tetragonal Fe2Pt3Ag (P4/mmm, No. 123); r2SCAN; unit-cell volume: 88.14 Å³; number of formula units Z: 1
orthorhombic BaSCl (Immm, No. 71); r2SCAN+rVV10; unit-cell volume (12 atoms): 383.3 Å³
CuCd2InSe4 (I-42m); MS0; unit-cell volume: 426.9 Å³; number of formula units Z: 2
tetragonal beryllium sulfide (BeS) (P4_2/mnm, No. 136); SevenNet-0 (machine-learned potential); unit-cell volume: 118.4 Å³; number of formula units Z: 4
Ba2CuGa7 (P-4m2); r2SCAN; unit-cell volume: 218.0 Å³; number of formula units Z: 1
Al6P4AsSb (P3m1); PET-OMAD-S (machine-learned potential); unit-cell volume (12 atoms): 265.2 Å³
Pb5C3Ge2 (P3m1); PET-MAD-S 1.6 (machine-learned potential); unit-cell volume: 239.1 Å³; number of formula units Z: 1
B2 ZrPd (Pm-3m); LDA; unit-cell volume: 35.25 Å³; number of atoms in the cell: 2
rhombohedral Rb4HgP2 (R-3m, No. 166); r2SCAN+rVV10; unit-cell volume (hexagonal axes): 822.1 Å³; number of formula units Z: 3
tetragonal Pd3Zn (I4/mmm, No. 139); optB88-vdW; unit-cell volume (Z = 2): 119.8 Å³
tetragonal VFe8 (I4/mmm, No. 139); MACE-MPA-0 (machine-learned potential); unit-cell volume (Z = 2): 215.4 Å³; volume per atom: 11.96 Å³
rutile tin dioxide (P4_2/mnm, No. 136); PET-OMAD-S (machine-learned potential); unit-cell volume (Z = 2): 73.08 Å³
orthorhombic titanium monosilicide (TiSi) (Cmmm, No. 65); PBE; unit-cell volume: 58.64 Å³; number of formula units Z: 2
Sr4SbBr5 (Immm); r2SCAN+rVV10; unit-cell volume: 714.0 Å³; number of atoms in the cell: 20
cubic CaCu4In (F-43m, No. 216); HSE03; unit-cell volume: 387.3 Å³; number of atoms in the cell: 24
MgAl2S4 (Imma); r2SCAN; unit-cell volume (Z = 4): 520.8 Å³
tetragonal W5Ta (P4/mmm, No. 123); EAM (force field); unit-cell volume: 96.78 Å³; number of formula units Z: 1
tetragonal Tl2IBr (P4/mmm, No. 123); r2SCAN+rVV10; unit-cell volume: 134.6 Å³; number of formula units Z: 1
LaSm3N4 (Pm-3m); HSE06; unit-cell volume (Z = 1): 132.9 Å³
monoclinic nickel oxyhydroxide (NiO(OH)) (Cm, No. 8); r2SCAN+U+rVV10; unit-cell volume (8 atoms): 64.72 Å³; volume per atom: 8.090 Å³
ScHf3O2S2 (P3m1); SevenNet-0 (machine-learned potential) (remark: doubtful: it relaxed to a cell whose proportions differ from the given one's by over 8%); unit-cell volume: 113.4 Å³; number of formula units Z: 1
hexagonal La6AlSb2 (P-62m, No. 189); r2SCAN; unit-cell volume (9 atoms): 293.7 Å³
monoclinic Mg3ZnS3Te (Pm, No. 6); HISS; unit-cell volume: 192.6 Å³; number of formula units Z: 1
orthorhombic Sc3Mn2IrGe3 (Amm2, No. 38); PET-OMat-S (machine-learned potential); unit-cell volume: 298.2 Å³; number of formula units Z: 2